Ta₄RhCu (space group No. 65) by DFT (r2SCAN) -> lowest optical phonon at the zone centre (negative if imaginary) -57.19 cm⁻¹
MgSc4Ir2 (space group R-3m) by MS2 -> density of states within about 0.2 eV of the Fermi level 0.849 states/eV per atom
Sc₂BiGaO (space group No. 123) by DFT (r2SCAN) (remark: doubtful: the cell and its end members may not have kept one structure) -> energy of mixing from Sc3GaO and Bi3GaO in the Pm-3m structure 15.03 meV/atom
Na₂LiTaSe₄ (space group No. 111) by r2SCAN+rVV10 -> mean Bader charge (Na) 0.86 e, mean Bader charge (Li) 0.88 e, mean Bader charge (Ta) 1.80 e, mean Bader charge (Se) -1.10 e
Na₂Cu₃Ge₄O₁₂ (space group No. 2) by DFT (r2SCAN) -> elastic constant (C11) 179 GPa, elastic constant (C12) 50.5 GPa, elastic constant (C13) 54.8 GPa, elastic constant (C22) 81.6 GPa, elastic constant (C23) 37.3 GPa, elastic constant (C33) 133 GPa
GaCr₂O₆ (space group No. 136) by r2SCAN+U -> resistivity times mean free path along worst axis 45.9 ×10⁻¹⁶ Ω m², spin polarisation of current 100 %
CrPSe₃S (space group No. 12) by r2SCAN+rVV10 -> mean on site force constant (Cr) 176 N/m, mean on site force constant (P) 284 N/m, mean on site force constant (Se) 138 N/m, mean on site force constant (S) 139 N/m
Ni5O8 (space group R-3m) by r2SCAN+U -> nearest neighbours (Ni–O) 1.86 Å
cubic LaAlO₃(110) covered by tetragonal PrOI(001) by r2SCAN+rVV10 -> work of separation 0.26 J/m², shortest distance across 3.08 Å, interface dipole -0.03 eV
Ti₄WRh₃ (space group No. 123) by DFT (r2SCAN) -> bulk modulus 202 GPa
NH₄FePO₄·H₂O (space group No. 7) by r2SCAN+U+rVV10 -> mean Bader charge (N) -1.21 e, mean Bader charge (H) 0.55 e, mean Bader charge (Fe) 1.52 e, mean Bader charge (P) 3.86 e, mean Bader charge (O) -1.49 e
KNa2PuBr6 (space group R3) by r2SCAN+U -> band centre from the valence band top (filled shells, Br 4p) -1.88 eV
Ni2Rh4Pt3 (space group C2/m) by DFT (r2SCAN) -> electrons per atom (filled shells, Ni 3d) 8.7, band centre from the Fermi level (filled shells, Ni 3d) -2.21 eV, electrons per atom (filled shells, Rh 4d) 8.2, band centre from the Fermi level (filled shells, Rh 4d) -2.89 eV, electrons per atom (filled shells, Pt 5d) 8.9, band centre from the Fermi level (filled shells, Pt 5d) -3.82 eV
SrSn₃Te₄ (space group No. 123) by r2SCAN+rVV10 -> mean Bader basin volume (Sr) 19.7 Å³, mean Bader basin volume (Sn) 26.6 Å³, mean Bader basin volume (Te) 41.6 Å³
Na₃Ba₄Mg (space group No. 123) by DFT (r2SCAN) -> field gradient Vzz (Mg) 0.18 ×10²¹ V/m², field gradient's asymmetry (Mg) 0.00, quadrupole coupling size (Mg) 0.863 MHz, highest NQR line (Mg) 0.259 MHz
ordered VW₂.₅Mo₂.₅ (space group No. 12) by DFT (r2SCAN) -> width of hyperbolic range 0.00 eV, mean interband ε2 from 800 to 2500 nm 31
Ti₃Ga₂Al (space group No. 65) by DFT (r2SCAN) -> quadrupole coupling size (Al) 10.0 MHz, highest NQR line (Al) 3.00 MHz
PbSrPBr (space group R3m) by MS0 -> onset of strong absorption (10 per μm) 2.591 eV, reflectance at 589 nm 26.48 %, refractive index at 589 nm 3.118, extinction coefficient at 589 nm 0.076, refractive index at 193 nm 0.968, extinction coefficient at 193 nm 1.919
Sr₃Rh₈B₆ (space group No. 69) by r2SCAN + SOC (remark: The undoped crystal's own electrons and holes change the coefficient by 10 μV/K or more up to 10²¹ per cm³ at 300 K, up to 10²¹ at 600 K and up to 10²¹ at 900 K, and the second set's often at heavier doping and lower temperature too. Those values, of which some even have their sign reversed, hang on the overlap, and on giving electrons and holes the same relaxation time. r2SCAN can close a real gap. HSE06 gives these bands no gap) -> undoped conductivity over relaxation time (c, 300 K) 200 ×10¹⁸ per Ω m s, undoped conductivity over relaxation time (c, 600 K) 180 ×10¹⁸ per Ω m s, undoped conductivity over relaxation time (c, 900 K) 170 ×10¹⁸ per Ω m s
amorphous Ta–O (28.6 at.% Ta and 71.4 at.% O), beryllium on the tantalum site by hybrid DFT (HSE06) (remark: this method missed its lab check; a learned potential made the glass) -> standard deviation over sites of the vertical level above valence band (charge -2 to -3) 0.33 eV
Ca6MgZn5 (space group Cmmm) by DFT (r2SCAN) -> electrons per atom (filled shells, Zn 3d) 10, band centre from the Fermi level (filled shells, Zn 3d) -7.13 eV
KHoS₂ (space group No. 166) by r2SCAN+rVV10 and r2SCAN -> mean longitudinal polar phonon 36 meV
Ba₂Mg₆Sn₃ (space group No. 189) by DFT (r2SCAN) -> colour CIELAB (L*) 78, colour CIELAB (a*) -2, colour CIELAB (b*) -1, colour CIELAB (C*) 2
C₂₅H₃₄O₃ (space group No. 1) by r2SCAN+rVV10 -> hole mass (along a) 1.9 m_e, hole mass (at 5° from the normal to the ac plane) 17 m_e
amorphous Ge₀.₂₄Sb₀.₁₅Te₀.₂₁Se₀.₄ by r2SCAN+rVV10 (remark: a learned potential made the glass) -> density 5.00 g/cm³
Ba₄GeBr₄ (space group No. 12) by r2SCAN+rVV10 -> distance to the next valence band 0.17 eV
Cs₃PuO₄(OH)₂·3H₂O (space group No. 15) by r2SCAN+U -> electrons per atom (filled shells, Cs 5p) 5.9, band centre from the valence band top (filled shells, Cs 5p) -6.55 eV, electrons per atom (filled shells, Pu 6d) 1.7, band centre from the valence band top (filled shells, Pu 6d) -3.00 eV, electrons per atom (filled shells, Pu 5f) 4.8, band centre from the valence band top (filled shells, Pu 5f) -1.39 eV
CdIn2SiO6 (space group R3), +4.5% uniaxial strain along [0001] by DFT-PBEsol -> theoretical smallest direct gap 1.160 eV
K₃Hg₄ (space group No. 71) by DFT (r2SCAN) -> electrons per atom (filled shells, K 3p) 6.0, band centre from the Fermi level (filled shells, K 3p) -15.58 eV, electrons per atom (filled shells, Hg 5d) 10, band centre from the Fermi level (filled shells, Hg 5d) -7.63 eV
La₃Ni₂Rh₂Ge₄ (space group No. 71) by DFT (r2SCAN) -> states at the Fermi level per eV per atom of its element (La 5d) 0.55, states at the Fermi level per eV per atom of its element (La 4f) 0.090, states at the Fermi level per eV per atom of its element (Ni 3d) 0.70, states at the Fermi level per eV per atom of its element (Rh 4d) 0.53, states at the Fermi level per eV per atom of its element (Ge 4s) 0.030, states at the Fermi level per eV per atom of its element (Ge 4p) 0.51
cubic cadmium(II) telluride, silver on the cadmium site neighboring phosphorus on the tellurium site by DFT (r2SCAN) (remark: the host may rearrange around Ag_Cd–P_Te(0)) -> transition level above valence band (+2/0) -0.15 eV, transition level above valence band (0/-1) 0.13 eV
Y₃Mg₃AgGa₂ (space group No. 189) by DFT (r2SCAN) -> elastic constant (C11) 111 GPa, elastic constant (C12) 32.9 GPa, elastic constant (C13) 48.3 GPa, elastic constant (C33) 100 GPa, elastic constant (C44) 60.5 GPa